Simulation summary

We ran r2SCAN+rVV10 on Ba2SnTe2S2 (P21/m, monoclinic) and found that its mean Bader basin volume V_Bader of Ba is 27.8 Å3, its mean Bader basin volume V_Bader of Sn is 20.4 Å3, its mean Bader basin volume V_Bader of Te is 47.3 Å3 and its mean Bader basin volume V_Bader of S is 30.9 Å3.
We ran r2SCAN+U on Ba2MnZrO6 (Fm-3m, cubic) (at 300 K) and found that its κ_lat is 11 W/mK, its isotopically pure lattice thermal conductivity is 11 W/mK, its phonon thermal conductivity for a grain size of 100 nm is 6.3 W/mK, its phononic thermal diffusivity is 4.3 mm²/s, its C_V is 2.54 MJ/(m³ K) and its mode-heat-capacity-weighted average anharmonic linewidth as a percentage of frequency is 1.5.
We ran r2SCAN+rVV10 shifted to the HSE06 gap on TlPbPO4 (P21/m, monoclinic) and found that its optical absorption edge at 1 μm⁻¹ (direct transitions only) is 4.53 eV, its calculated absorption onset energy minus bandgap is 0.27 eV, its optical absorption edge at 10 μm⁻¹ (direct transitions only) is 4.95 eV, its absorption coefficient at 589 nm from direct transitions is 0.00 per μm and its η_max of an ideal 0.5 μm thick solar cell (direct transitions only) is 0.0 %.
We ran r2SCAN+rVV10 on C11H12ClO4P (P-1) and found that its single-crystal elastic constant C45 is 1.2 GPa, its single-crystal elastic constant C46 is -0.7 GPa and its single-crystal elastic constant C56 is -0.8 GPa.
When ScMgAl2 (P4/mmm, tetragonal) is calculated with DFT-r2SCAN, the real part ε_1 of the complex permittivity for 633 nm light is -2.3 and the absorptive part ε_2 of the complex permittivity for 633 nm light is 28.
We ran DFT-PBEsol on LuNa2GaS4 (I-4, tetragonal) and found that its bulk modulus is 27 GPa.
When Co substituting for Fe (site 2 of 2) in LiFeO3 (P1, triclinic) (1 in 6) is calculated with DFT-HSE06 (remark: not the ground state; doubtful: it includes the strain energy of another functional's geometry), the energy of substitution is 1.54 eV.
We ran r2SCAN shifted to the HSE06 gap on Cs2GeTe3O12 (R-3m, rhombohedral) and found that its calculated absorption onset energy minus bandgap is 0.87 eV, its optical absorption edge at 10 μm⁻¹ (direct transitions only) is 4.42 eV, its absorption coefficient at 589 nm from direct transitions is 0.00 per μm and its η_max of an ideal 0.5 μm thick solar cell (direct transitions only) is 2.0 %.